compound & space group & functional & result \\
\hline
Ga$_{2}$In$_{3}$Y$_{2}$ & #65 & r2SCAN & imaginary part of the dielectric constant due to interband transitions at 0.5 eV 56; imaginary part of the dielectric constant due to interband transitions at 0.75 eV 36; imaginary part of the dielectric constant due to interband transitions at 1 eV 38; imaginary part of the dielectric constant due to interband transitions at 1.25 eV 39; imaginary part of the dielectric constant due to interband transitions at 1.5 eV 31; imaginary part of the dielectric constant due to interband transitions at 2 eV 22 \\
Ta4C2AsP & P-6m2 & r2SCAN & imaginary part of the dielectric constant due to interband transitions at 3 eV 15; imaginary part of the dielectric constant due to interband transitions at 5 eV 11 \\
Sc$_{6}$MgS$_{8}$ & #225 & r2SCAN & imaginary part of the dielectric constant due to interband transitions at 3 eV 0.19; imaginary part of the dielectric constant due to interband transitions at 5 eV 7.3 \\
Al$_{2}$Au$_{4}$Ag$_{3}$ & #12 & r2SCAN & imaginary part of the dielectric constant due to interband transitions at 0.5 eV 83; imaginary part of the dielectric constant due to interband transitions at 0.75 eV 62; imaginary part of the dielectric constant due to interband transitions at 1 eV 53; imaginary part of the dielectric constant due to interband transitions at 1.25 eV 36; imaginary part of the dielectric constant due to interband transitions at 1.5 eV 25; imaginary part of the dielectric constant due to interband transitions at 2 eV 12 \\
Au$_{4}$Ag$_{5}$Ca$_{2}$ & #69 & r2SCAN & imaginary part of the dielectric constant due to interband transitions at 0.5 eV 61; imaginary part of the dielectric constant due to interband transitions at 0.75 eV 36; imaginary part of the dielectric constant due to interband transitions at 1 eV 22; imaginary part of the dielectric constant due to interband transitions at 1.25 eV 20; imaginary part of the dielectric constant due to interband transitions at 1.5 eV 19; imaginary part of the dielectric constant due to interband transitions at 2 eV 10 \\
InRh$_{4}$Fe$_{3}$ & #123 & r2SCAN & imaginary part of the dielectric constant due to interband transitions at 3 eV 20; imaginary part of the dielectric constant due to interband transitions at 5 eV 5.6 \\
YbCa$_{2}$SrSb$_{2}$O & #107 & r2SCAN+rVV10 & imaginary part of the dielectric constant due to interband transitions at 0.5 eV 3.0; imaginary part of the dielectric constant due to interband transitions at 0.75 eV 2.7; imaginary part of the dielectric constant due to interband transitions at 1 eV 4.4; imaginary part of the dielectric constant due to interband transitions at 1.25 eV 2.5; imaginary part of the dielectric constant due to interband transitions at 1.5 eV 1.8; imaginary part of the dielectric constant due to interband transitions at 2 eV 2.6 \\
L12 PtPd$_{3}$ & #221 & r2SCAN & imaginary part of the dielectric constant due to interband transitions at 0.5 eV 73; imaginary part of the dielectric constant due to interband transitions at 0.75 eV 56; imaginary part of the dielectric constant due to interband transitions at 1 eV 44; imaginary part of the dielectric constant due to interband transitions at 1.25 eV 36; imaginary part of the dielectric constant due to interband transitions at 1.5 eV 31; imaginary part of the dielectric constant due to interband transitions at 2 eV 18 \\
MoW$_{4}$Nb & #12 & r2SCAN & imaginary part of the dielectric constant due to interband transitions at 0.5 eV 40; imaginary part of the dielectric constant due to interband transitions at 0.75 eV 22; imaginary part of the dielectric constant due to interband transitions at 1 eV 29; imaginary part of the dielectric constant due to interband transitions at 1.25 eV 32; imaginary part of the dielectric constant due to interband transitions at 1.5 eV 31; imaginary part of the dielectric constant due to interband transitions at 2 eV 25 \\
beta-Al$_{3}$Y & - & r2SCAN & imaginary part of the dielectric constant due to interband transitions at 0.5 eV 60; imaginary part of the dielectric constant due to interband transitions at 0.75 eV 33; imaginary part of the dielectric constant due to interband transitions at 1 eV 31; imaginary part of the dielectric constant due to interband transitions at 1.25 eV 33; imaginary part of the dielectric constant due to interband transitions at 1.5 eV 33; imaginary part of the dielectric constant due to interband transitions at 2 eV 28 \\
In$_{5}$PtY & #123 & r2SCAN & imaginary part of the dielectric constant due to interband transitions at 3 eV 16; imaginary part of the dielectric constant due to interband transitions at 5 eV 5.7 \\
Pd$_{4}$Ti$_{3}$P$_{4}$ & #6 & r2SCAN & imaginary part of the dielectric constant due to interband transitions at 3 eV 15; imaginary part of the dielectric constant due to interband transitions at 5 eV 6.9 \\
Pt$_{4}$Pd$_{5}$Si$_{4}$ & #87 & r2SCAN & imaginary part of the dielectric constant due to interband transitions at 3 eV 11; imaginary part of the dielectric constant due to interband transitions at 5 eV 7.4 \\
Mg5Ag2In & I4/mcm & r2SCAN & imaginary part of the dielectric constant due to interband transitions at 0.5 eV 193; imaginary part of the dielectric constant due to interband transitions at 0.75 eV 115; imaginary part of the dielectric constant due to interband transitions at 1 eV 67; imaginary part of the dielectric constant due to interband transitions at 1.25 eV 55; imaginary part of the dielectric constant due to interband transitions at 1.5 eV 30; imaginary part of the dielectric constant due to interband transitions at 2 eV 15 \\
InIrCa & #62 & r2SCAN & imaginary part of the dielectric constant due to interband transitions at 0.5 eV 34; imaginary part of the dielectric constant due to interband transitions at 0.75 eV 36; imaginary part of the dielectric constant due to interband transitions at 1 eV 32; imaginary part of the dielectric constant due to interband transitions at 1.25 eV 24; imaginary part of the dielectric constant due to interband transitions at 1.5 eV 23; imaginary part of the dielectric constant due to interband transitions at 2 eV 20 \\
La6Ge2TeSe3 & C2/m & r2SCAN+rVV10 & imaginary part of the dielectric constant due to interband transitions at 3 eV 6.4; imaginary part of the dielectric constant due to interband transitions at 5 eV 8.6 \\
PtNiP & #31 & r2SCAN & imaginary part of the dielectric constant due to interband transitions at 3 eV 15; imaginary part of the dielectric constant due to interband transitions at 5 eV 7.9 \\
AlCr$_{8}$Ta$_{2}$Hf & #156 & r2SCAN & imaginary part of the dielectric constant due to interband transitions at 3 eV 23; imaginary part of the dielectric constant due to interband transitions at 5 eV 10 \\
RuFe$_{4}$Ta & #216 & r2SCAN & imaginary part of the dielectric constant due to interband transitions at 0.5 eV 61; imaginary part of the dielectric constant due to interband transitions at 0.75 eV 62; imaginary part of the dielectric constant due to interband transitions at 1 eV 38; imaginary part of the dielectric constant due to interband transitions at 1.25 eV 32; imaginary part of the dielectric constant due to interband transitions at 1.5 eV 36; imaginary part of the dielectric constant due to interband transitions at 2 eV 31 \\
AlZnSc & #74 & r2SCAN & imaginary part of the dielectric constant due to interband transitions at 0.5 eV 61; imaginary part of the dielectric constant due to interband transitions at 0.75 eV 36; imaginary part of the dielectric constant due to interband transitions at 1 eV 24; imaginary part of the dielectric constant due to interband transitions at 1.25 eV 17; imaginary part of the dielectric constant due to interband transitions at 1.5 eV 21; imaginary part of the dielectric constant due to interband transitions at 2 eV 15 \\
MoW$_{6}$V$_{5}$ & #71 & r2SCAN & imaginary part of the dielectric constant due to interband transitions at 3 eV 20; imaginary part of the dielectric constant due to interband transitions at 5 eV 24 \\
Sn$_{6}$Ni$_{6}$Sr & #71 & r2SCAN & imaginary part of the dielectric constant due to interband transitions at 3 eV 17; imaginary part of the dielectric constant due to interband transitions at 5 eV 11 \\
Ga$_{2}$Hf$_{2}$Mg & #127 & r2SCAN & imaginary part of the dielectric constant due to interband transitions at 0.5 eV 34; imaginary part of the dielectric constant due to interband transitions at 0.75 eV 39; imaginary part of the dielectric constant due to interband transitions at 1 eV 37; imaginary part of the dielectric constant due to interband transitions at 1.25 eV 33; imaginary part of the dielectric constant due to interband transitions at 1.5 eV 29; imaginary part of the dielectric constant due to interband transitions at 2 eV 25 \\
NiInSn3 & C2/m & r2SCAN & imaginary part of the dielectric constant due to interband transitions at 0.5 eV 103; imaginary part of the dielectric constant due to interband transitions at 0.75 eV 85; imaginary part of the dielectric constant due to interband transitions at 1 eV 79; imaginary part of the dielectric constant due to interband transitions at 1.25 eV 80; imaginary part of the dielectric constant due to interband transitions at 1.5 eV 62; imaginary part of the dielectric constant due to interband transitions at 2 eV 35 \\
Al$_{3}$CuCo$_{2}$ & #123 & r2SCAN & imaginary part of the dielectric constant due to interband transitions at 0.5 eV 56; imaginary part of the dielectric constant due to interband transitions at 0.75 eV 45; imaginary part of the dielectric constant due to interband transitions at 1 eV 38; imaginary part of the dielectric constant due to interband transitions at 1.25 eV 27; imaginary part of the dielectric constant due to interband transitions at 1.5 eV 22; imaginary part of the dielectric constant due to interband transitions at 2 eV 12 \\
Ag$_{4}$MgCa & #216 & r2SCAN & imaginary part of the dielectric constant due to interband transitions at 0.5 eV 75; imaginary part of the dielectric constant due to interband transitions at 0.75 eV 42; imaginary part of the dielectric constant due to interband transitions at 1 eV 25; imaginary part of the dielectric constant due to interband transitions at 1.25 eV 18; imaginary part of the dielectric constant due to interband transitions at 1.5 eV 14; imaginary part of the dielectric constant due to interband transitions at 2 eV 6.4 \\
ordered PtTe$_{1.5}$S$_{0.5}$ & #12 & r2SCAN+rVV10 & imaginary part of the dielectric constant due to interband transitions at 3 eV 12; imaginary part of the dielectric constant due to interband transitions at 5 eV 5.6 \\
GaMgScY & #216 & r2SCAN & imaginary part of the dielectric constant due to interband transitions at 0.5 eV 0.22; imaginary part of the dielectric constant due to interband transitions at 0.75 eV 19; imaginary part of the dielectric constant due to interband transitions at 1 eV 25; imaginary part of the dielectric constant due to interband transitions at 1.25 eV 33; imaginary part of the dielectric constant due to interband transitions at 1.5 eV 30; imaginary part of the dielectric constant due to interband transitions at 2 eV 24 \\
Ba$_{4}$O$_{3}$ & #166 & r2SCAN+rVV10 & imaginary part of the dielectric constant due to interband transitions at 0.5 eV 25; imaginary part of the dielectric constant due to interband transitions at 0.75 eV 14; imaginary part of the dielectric constant due to interband transitions at 1 eV 5.2; imaginary part of the dielectric constant due to interband transitions at 1.25 eV 2.5; imaginary part of the dielectric constant due to interband transitions at 1.5 eV 1.4; imaginary part of the dielectric constant due to interband transitions at 2 eV 1.6 \\
VCoAl2 & P4/mmm & r2SCAN & imaginary part of the dielectric constant due to interband transitions at 3 eV 11; imaginary part of the dielectric constant due to interband transitions at 5 eV 7.7 \\
Ti$_{4}$SnC$_{2}$Bi & #187 & r2SCAN & imaginary part of the dielectric constant due to interband transitions at 3 eV 14; imaginary part of the dielectric constant due to interband transitions at 5 eV 14 \\
ordered ScGa$_{0.8}$Al$_{0.2}$ & #123 & r2SCAN & imaginary part of the dielectric constant due to interband transitions at 0.5 eV 18; imaginary part of the dielectric constant due to interband transitions at 0.75 eV 17; imaginary part of the dielectric constant due to interband transitions at 1 eV 23; imaginary part of the dielectric constant due to interband transitions at 1.25 eV 38; imaginary part of the dielectric constant due to interband transitions at 1.5 eV 39; imaginary part of the dielectric constant due to interband transitions at 2 eV 27 \\